Computed values

[r2SCAN+U, quasi-harmonic to first order, at constant pressure, with the electrons' part, if any] Be4Fe3O24Si6Zn5 (P1): isobaric heat capacity Cp at room temperature from r2SCAN with a Hubbard U correction = 697 J/(mol K)
[r2SCAN meta-GGA] Au2Pb with Fe substituted for 8 of the 16 Au atoms and Zn for 1 of the 8 Pb atoms (remark: it fails the test of stability): volumetric change from elements to compound = -2.15 %, formation energy = 0.162 eV/atom, energy relative to competing phases = 0.23 eV/atom
[r2SCAN meta-GGA] Ag2As2Ca (I4/mmm): E_hull = 90 meV per atom, crystal binding energy relative to isolated atoms = 3.16 eV/atom, N(EF) = 0.39 per eV per atom, unenhanced Sommerfeld coefficient γ = 4.60 mJ/(mol K²), theoretical density = 6.37 g/cm^3
[r2SCAN+rVV10] Ba4CuRh (P2/m): E_hull = 73 meV per atom, crystal binding energy relative to isolated atoms = 3.22 eV/atom, N(EF) = 0.51 per eV per atom, unenhanced Sommerfeld coefficient γ = 7.26 mJ/(mol K²), theoretical density = 4.56 g/cm^3
[r2SCAN meta-GGA] Ru5Ti6W (Immm): E_hull = 39 meV per atom, crystal binding energy relative to isolated atoms = 6.30 eV/atom, N(EF) = 0.47 per eV per atom, unenhanced Sommerfeld coefficient γ = 13.3 mJ/(mol K²), theoretical density = 9.24 g/cm^3, formation energy with SOC = -0.671 eV/atom
[r2SCAN meta-GGA] Ca5Pd4Zn (P4/mmm): E_hull = 80 meV per atom, crystal binding energy relative to isolated atoms = 3.41 eV/atom, N(EF) = 0.26 per eV per atom, unenhanced Sommerfeld coefficient γ = 6.2 mJ/(mol K²), theoretical density = 5.21 g/cm^3
[PBEsol+DMFT] Co2S (Cmcm), sheared by +4.5% between the [001] and [100] axes: Sommerfeld coefficient γ = 9.564 mJ/(mol K²)
[r2SCAN meta-GGA] AgNiPt2 (P4/mmm): E_hull = 30 meV per atom, crystal binding energy relative to isolated atoms = 4.80 eV/atom, N(EF) = 0.63 per eV per atom, unenhanced Sommerfeld coefficient γ = 5.92 mJ/(mol K²), theoretical density = 15.76 g/cm^3, formation energy with SOC = -0.060 eV/atom